## Sn3Bi2Sb6 [R-3m, rhombohedral]
r2SCAN+rVV10 results
interband imaginary permittivity ε″ at 0.5 eV: 131
interband imaginary permittivity ε″ at 0.75 eV: 130
interband imaginary permittivity ε″ at 1 eV: 118
interband imaginary permittivity ε″ at 1.25 eV: 102
interband imaginary permittivity ε″ at 1.5 eV: 64
interband imaginary permittivity ε″ at 2 eV: 29

## La6AuSe5 [C2/m, monoclinic]
r2SCAN+rVV10 results
interband imaginary permittivity ε″ at 0.5 eV: 47
interband imaginary permittivity ε″ at 0.75 eV: 45
interband imaginary permittivity ε″ at 1 eV: 39
interband imaginary permittivity ε″ at 1.25 eV: 18
interband imaginary permittivity ε″ at 1.5 eV: 8.3
interband imaginary permittivity ε″ at 2 eV: 3.6